Formula & Symmetry & Method & Result \\
\hline
HfZrVRe$_3$ & #186 & DFT-PBE & cell volume V 205.8 Å³; number of formula units Z 2 \\
Mn5Si3-type Zr5Si3 & P63/mcm & DFT-HSE06 & volume of the conventional unit cell (Z = 2) 305.4 Å³; volume per atom 19.09 Å³ \\